Simulation summary

r2SCAN+rVV10 predicts that ThNH (R-3m) has a density of 9.06 g/cm³, an energy above competing phases of 25 meV/atom and a cohesive energy of 5.96 eV/atom.

r²SCAN gives UAu5 (F-43m) an energy of formation of -0.28 eV per atom.